Computed values

1. K$_2$MoI$_2$Cl$_4$ (C2/m): r²SCAN+U+rVV10 shifted to the HSE06 gap refractive index at 589 nm (at 11° from c) 2.08, refractive index at 589 nm (along b) 2.09, refractive index at 589 nm (at 44° from a) 2.20
2. RhI$_3$ (C2/m): r²SCAN shifted to the HSE06 gap with spin–orbit coupling refractive index at 589 nm (nearly perpendicular to the ab plane) 3.66, refractive index at 589 nm (at 3° from a) 4.02, refractive index at 589 nm (along b) 4.07